Simulation summary

Calculations on MoPt3 (space group Pm-3m) with r²SCAN+SOC yield a density of states within about 0.2 eV of the Fermi energy of 0.725 states/eV per atom, a maximum site-projected spin moment of 1.658 Bohr magnetons and a largest magnitude of the atomic orbital moment μ_L of 0.034 Bohr magnetons.
With hybrid DFT (HSE06), we obtain for a random alloy of Cu2CdGeTe2.5Se1.5 (space group I-42m) a theoretical band-gap energy of 0.72 eV.
With DFT (r2SCAN), we obtain for V2Pd9Zn (space group P4/mmm) a total magnetic moment per atom of 0.00 μB/atom.
With DFT (r2SCAN), we obtain for Ba3CaTe2O9 (space group P-3m1) an average volume of barium atoms by Bader partitioning of 23.4 Å³, an average volume of calcium atoms by Bader partitioning of 10.9 Å³, an average volume of tellurium atoms by Bader partitioning of 10.8 Å³ and an average volume of oxygen atoms by Bader partitioning of 14.2 Å³.
Calculations on Na4Ac3SbS8 (space group R-3m) with r²SCAN+rVV10 yield an Ac 6d electron count per atom (filled states) of 1.8, an Ac 5f electron count per atom (filled states) of 0.5, a DOS-weighted average of E − E_VBM over occupied Ac 5f states of -2.65 eV, a Sb 5s electron count per atom (filled states) of 1.9, a DOS-weighted average of E − E_VBM over occupied Sb 5s states of -7.49 eV and a Sb 5p electron count per atom (filled states) of 2.2.
With LAK, we obtain for a neutral He interstitial in RbC3O3 (space group C2/m) (28-atom cell) an absorption edge at α = 10 μm⁻¹ of 1.274 eV, a reflectivity R(λ = 589 nm) of 42.27 %, a n at 589 nm of 1.052, a k at 589 nm of 1.754, a n at 193 nm of 1.290 and a k at 193 nm of 0.049.
Calculations on Zr5BBi3 (space group P6_3/mcm) with DFT (r2SCAN) yield a ratio of absorption cross-section to particle volume for a small sphere suspended in water at wavelengths of 400 to 700 nm of 13 μm²/μm³ and a ratio of absorption cross-section to particle volume for a small sphere suspended in water at wavelengths of 700 to 1350 nm of 4.8 μm²/μm³.
With DFT (r2SCAN), we obtain for the (001) surface of BaAgCuSiSe4 (space group I-4) a γ_surf of 0.31 J/m².